We ran PBEsol on Cu5PdV2 in C222 (remark: not the ground state) and found that its unit cell volume is 197.5 Å³ and its number of formula units Z is 2.
When CaAgAl3 in I4mm is calculated with r²SCAN, the unit cell volume (10 atoms) is 204.3 Å³ and the volume per atom is 20.43 Å³.
When RuPdNi2Ge4 in Pm is calculated with PBE, the unit cell volume is 119.8 Å³, the number of atoms in the cell is 8 and the volume per atom is 14.98 Å³.
We ran vdW-DF3-opt2 on Cl2KTl in R-3m and found that its volume of the unit cell (hexagonal axes, Z = 3) is 375.3 Å³ and its volume per atom is 31.27 Å³.
We ran r2SCAN+D3(BJ)-ATM+SOC on IrRh2V in Ama2 and found that its unit cell volume is 215.4 Å³ and its number of formula units Z is 4.
When Cu12Ga3Rh in Pmm2 is calculated with r²SCAN, the cell volume (16 atoms) is 193.8 Å³.
When ZrTiFe4 in F-43m is calculated with r2SCAN+rVV10 (remark: doubtful), the cell volume is 335.2 Å³ and the number of atoms in the cell is 24.
When AlGa2O7P in Cm is calculated with r²SCAN, the cell volume V is 236.1 Å³, the number of atoms in the cell is 22 and the volume per atom is 10.73 Å³.
When Co2FePd in I4/mmm is calculated with PBEsol, the conventional cell volume is 94.83 Å³ and the number of atoms in the cell is 8.
We ran r²SCAN on Ta5Co8Ga3 in Pm-3m and found that its cell volume V (Z = 1) is 214.2 Å³ and its volume per atom is 13.39 Å³.
We ran PBEsol on Al2AuTi3 in Cmmm and found that its volume of the conventional unit cell is 189.4 Å³ and its number of atoms in the cell is 12.
When C3Ti5V in P31m is calculated with SG4, the unit cell volume is 112.1 Å³ and the number of atoms in the cell is 9.